- NdMnO3 (Pnma): r2SCAN+U volume of the conventional unit cell (Z = 4) 241.6 Å³
- Sc3SeTe2 (C2/m, #12): DFT (PBEsol) volume of the conventional unit cell 275.4 Å³, number of formula units Z 2
- La2NiZnO6 (R-3): DFT-LDA volume of the conventional unit cell (hexagonal axes) 332.6 Å³, number of atoms in the cell 30
- HfTeO4 (Pca21, #29): r2SCAN+rVV10 volume of the conventional unit cell (Z = 4) 295.4 Å³, volume per atom 12.31 Å³
- lanthanum nickel palladium antimonide La2Ni3PdSb4 (P-4m2, #115): r2SCAN meta-GGA volume of the conventional unit cell (10 atoms) 212.9 Å³
- La12NiAuIn4 intermetallic (P-62m, #189): r2SCAN+rVV10 volume of the conventional unit cell 557.6 Å³, number of formula units Z 1
- TiCuPd intermetallic (P6/mmm, #191): DFT (PBEsol) volume of the conventional unit cell (12 atoms) 169.3 Å³, volume per atom 14.11 Å³
- GeSiO4 (C2, #5): MACE-MPA-0+D3(BJ) (machine-learned potential) volume of the conventional unit cell 371.7 Å³, number of formula units Z 4
- Zr4Al2SbP (Pm): DFT (PBE) volume of the conventional unit cell (8 atoms) 158.5 Å³
- Ga7N3SbAs3 (R3, #146): DFT (PBEsol) volume of the conventional unit cell (hexagonal axes, Z = 3) 736.6 Å³
- mercury zinc sulfide HgZn5S6 (P3m1, #156): DFT (PBE) volume of the conventional unit cell 255.7 Å³, number of atoms in the cell 12, volume per atom 21.31 Å³
- cesium rubidium copper phosphide CsRbCuP (Ama2, #40): r2SCAN meta-GGA volume of the conventional unit cell (16 atoms) 501.1 Å³
- sodium barium oxide Na2BaO2 (P-3m1, #164): HSE06 hybrid DFT volume of the conventional unit cell (Z = 1) 84.16 Å³
- Cr3Te2Se2 (C2/m): r2SCAN meta-GGA volume of the conventional unit cell (14 atoms) 320.0 Å³, volume per atom 22.85 Å³
- Au2TlInS4 (P2221): PET-MAD-S 1.6 (machine-learned potential) volume of the conventional unit cell 407.2 Å³, number of formula units Z 2
- MgSr2N6C6O6 (R-3, #148): r2SCAN meta-GGA volume of the conventional unit cell (hexagonal axes) 668.6 Å³, number of atoms in the cell 63
- Mg2NH (R-3m, #166): PET-MAD-S 1.6+D3(BJ) (machine-learned potential) volume of the conventional unit cell (hexagonal axes) 152.1 Å³, number of formula units Z 3
- MgIn2SeS3 (P41): r2SCAN+rVV10 volume of the conventional unit cell (Z = 4) 639.5 Å³, volume per atom 22.84 Å³
- CrNi5 (C2/m): r2SCAN+rVV10 volume of the conventional unit cell 128.0 Å³, number of formula units Z 2
- cubic NbBaO3: HSE06 hybrid DFT volume of the conventional unit cell 67.93 Å³, number of formula units Z 1
- Al3BSb4 (Amm2, #38): DFT (PBEsol) volume of the conventional unit cell 419.1 Å³, number of atoms in the cell 16, volume per atom 26.19 Å³
- Si: DFT (PBE) volume of the conventional unit cell (8 atoms) 163.5 Å³, volume per atom 20.43 Å³
- lead germanide PbGe2 (I41/amd, #141): r2SCAN meta-GGA volume of the conventional unit cell 345.2 Å³, number of atoms in the cell 12
- platinum selenide PtSe2 (P-3m1, #164): revTPSS volume of the conventional unit cell 64.14 Å³, number of formula units Z 1
- La2BiO2 (I4/mmm): DFT (PBEsol) volume of the conventional unit cell 228.8 Å³, number of formula units Z 2
- orthorhombic perovskite PbBaO3: DFT (PBE) volume of the conventional unit cell 328.6 Å³, number of atoms in the cell 20
- CdGa4Bi4Se (R3m): r2SCAN meta-GGA volume of the conventional unit cell (hexagonal axes, Z = 3) 943.7 Å³
- nickel hafnium sulfide Ni3Hf2S2 (R-3m, #166): r2SCAN meta-GGA volume of the conventional unit cell (hexagonal axes) 306.2 Å³, number of formula units Z 3, volume per atom 14.58 Å³
- Pd3Hg (Pm-3m): DFT (PBEsol) volume of the conventional unit cell (Z = 1) 62.88 Å³
- WMo2 (P-1): HSE06 hybrid DFT volume of the conventional unit cell (6 atoms) 93.29 Å³, volume per atom 15.55 Å³
- LiAgCo2O4 (C2/m): RPBE volume of the conventional unit cell 162.1 Å³, number of atoms in the cell 16
- MoHoO4Cl (C2/m, #12): r2SCAN+rVV10 volume of the conventional unit cell 469.3 Å³, number of atoms in the cell 28, volume per atom 16.76 Å³